Formula  Space group  System  Method  Frequency below which heat is carried (50%) [cm-1]  Frequency below which heat is carried (90%) [cm-1]
CuAs2O6  C2/m  at 300 K  DFT (r2SCAN)  88  281